compound & symmetry & case & theory & remark & result \\
\hline
tetragonal NaAg2AcF8 & I422, no. 97 & - & r2SCAN & - & electron occupation of the 2p subshell per fluorine atom 5.6; occupied F 2p band centre relative to the VBM -2.89 eV \\
orthorhombic HfZr2Ni4Ge4 & Immm, no. 71 & - & r2SCAN & - & reflectivity (450 nm) 49 %; reflectivity (550 nm) 49 %; reflectivity (633 nm) 51 %; reflectivity (650 nm) 51 % \\
AgZn2AlTe4 & I-42m & - & r2SCAN & without LO-TO splitting & highest Γ-point phonon frequency 311 cm-1 \\
trigonal AlBN2 & P3m1, no. 156 & at 6 GPa & PET-OMat-S+D3(BJ) (machine-learned potential) & - & mean atomic volume 8.0 Å3/atom \\
M'-yttrium tantalate & P2/c, no. 13 & Ta interstitial & r²SCAN with HSE06 band edges & - & charge-state transition level (+1/+2) referenced to the VBM 3.58 eV; charge-state transition level (+1/+2) under the CBM 2.09 eV; charge-state transition level (0/+1) referenced to the VBM 4.44 eV; charge-state transition level (0/+1) under the CBM 1.24 eV; charge-state transition level (-1/0) referenced to the VBM 4.73 eV; charge-state transition level (-1/0) under the CBM 0.95 eV \\
monoclinic Tl3La2UTe6 & C2/m, no. 12 & - & r²SCAN+rVV10 & - & hole effective mass at 4° from the a axis 13 m0; effective hole mass parallel to b 16 m0; valence-band hole effective mass at an angle of 4° to the reciprocal axis c* 35 m0 \\
orthorhombic silver indium sulfide (AgInS2) & Pna21, no. 33 & S interstitial & HSE06 & - & charge-state transition level (0/+1) referenced to the VBM 0.29 eV; charge-state transition level (0/+1) under the CBM 1.32 eV \\
FeCo3Al2 & P-3m1 & - & r2SCAN & - & net spin moment 0.85 μB per atom \\